Simulation summary

In in Im$\bar{3}$m, cubic by PBE => unit cell volume 55.67 Å³, number of atoms in the cell 2
H in Pa$\bar{3}$, cubic by rVV10 (remark: doubtful: two programs disagree under rVV10) => unit cell volume (8 atoms) 74.75 Å³, volume per atom 9.344 Å³
LiNbS$_3$ in R$\bar{3}$, rhombohedral by SevenNet-l3i5 (machine-learned potential) => unit cell volume (hexagonal axes, 30 atoms) 605.8 Å³
MgZr$_2$Rh$_3$ in P4/mmm, tetragonal by r²SCAN => unit cell volume (Z = 1) 101.5 Å³
HfScW2VMo in Cm by PBEsol => unit cell volume 207.3 Å³, number of formula units Z 2, volume per atom 17.28 Å³
MgRh2PdB in P4/mmm by r²SCAN => unit cell volume 68.85 Å³, number of formula units Z 1
FeCl$_3$ in P6$_3$/mcm, hexagonal by r²SCAN+U+rVV10 => unit cell volume 192.7 Å³, number of atoms in the cell 8
Mo$_2$Se$_3$S in P$\bar{1}$, triclinic by rVV10 => unit cell volume 257.8 Å³, number of formula units Z 2
In$_3$Se$_2$S$_2$ in C2/m, monoclinic by r²SCAN => unit cell volume (Z = 2) 336.2 Å³, volume per atom 24.01 Å³
CuCdI$_3$ in C2/m, monoclinic by HSE06+D3(BJ) => unit cell volume (Z = 4) 627.8 Å³, volume per atom 31.39 Å³
LaOs$_2$ in P6$_3$/mmc, hexagonal by r²SCAN+rVV10 => unit cell volume (Z = 4) 227.6 Å³
NbMo2Ga in P42/mmc by r²SCAN+rVV10 => unit cell volume 124.9 Å³, number of formula units Z 2
L12 NbRh$_3$ by BEEF-vdW => unit cell volume 59.72 Å³, number of atoms in the cell 4
Cd$_8$Al$_8$Sb$_8$Te$_7$Se in P1, triclinic by HSEsol => unit cell volume 980.8 Å³, number of formula units Z 1
CeCu3Al6 in P-6m2 by PBE => unit cell volume (Z = 1) 168.1 Å³, volume per atom 16.81 Å³
CaMg$_2$S$_3$ in Immm, orthorhombic by PBEsol => unit cell volume (Z = 2) 229.2 Å³